Computed values

compound, space group, method, result
TaW7, P4/mmm, r²SCAN, unit cell volume 128.6 Å³; number of atoms in the cell 8
RhRuLa2Ge2, #115, GGA-PBEsol, unit-cell volume (6 atoms) 127.4 Å³
LaO2, #205, GGA-PBE, volume of the unit cell (Z = 4) 202.1 Å³; volume per atom 16.84 Å³
MoCs2Cl3Br3, #160, PET-OMat-S (machine-learned potential), unit cell volume (hexagonal axes) 963.0 Å³; number of atoms in the cell 27
Hg23Mg7LiBS32, #1, HSEsol, unit cell volume (Z = 1) 1515 Å³
chalcopyrite AlAgS2, -, HSE06, unit cell volume 342.4 Å³; number of atoms in the cell 16; volume per atom 21.40 Å³
Sn4AuPd2, #12, r²SCAN, volume of the unit cell (Z = 2) 307.6 Å³; volume per atom 21.97 Å³
SnCaSrO4, #63, r²SCAN, unit cell volume 402.1 Å³; number of atoms in the cell 28
Li2NiIn, F-43m, vdW-DF-cx, cell volume (Z = 4) 238.3 Å³
Ni2PtFeMn2, #99, MACE-MPA-0 (machine-learned potential), unit cell volume (Z = 1) 78.50 Å³
Ga4PdIr3La2, #115, r²SCAN, unit cell volume (10 atoms) 190.3 Å³
BAlSb2, P3m1, GGA-PBE, unit cell volume (Z = 3) 291.0 Å³
Cs2BaSe2O6, #166, r²SCAN, "conventional cell volume (hexagonal axes, Z = 3) 720.7 Å³; volume per atom 21.84 Å³"
SnHf3O8, #121, CHGNet 0.3.0 (machine-learned potential), conventional cell volume (Z = 2) 275.3 Å³
Ta3Ru12Ga10Ge, Amm2, r²SCAN, unit-cell volume 734.2 Å³; number of atoms in the cell 52
TeAsI, #156, vdW-DF3-opt1, unit cell volume 93.75 Å³; number of atoms in the cell 3
NaZnScS3O12, #161, r²SCAN, volume of the conventional unit cell (hexagonal axes) 1442 Å³; number of formula units Z 6
TiSr3Ge2O9, #164, r²SCAN, conventional cell volume 169.3 Å³; number of formula units Z 1; volume per atom 11.29 Å³
Cd5S3SeTe, #160, Stillinger-Weber (force field), unit-cell volume (hexagonal axes) 811.1 Å³; number of formula units Z 3
Nb3ZrC2N2, #156, HSE12+SOC, unit cell volume (8 atoms) 90.74 Å³
VTl3Se3S, #160, vdW-DF2, "conventional cell volume (hexagonal axes, Z = 3) 792.8 Å³"
MoCrTi4N6, #12, GGA-PBEsol, unit cell volume 221.7 Å³; number of atoms in the cell 24
Os2Zr3Mg, #123, r2SCAN+rVV10, volume of the unit cell 111.3 Å³; number of atoms in the cell 6
Ir7Sn, Fm-3m, r²SCAN, cell volume 475.6 Å³; number of formula units Z 4; volume per atom 14.86 Å³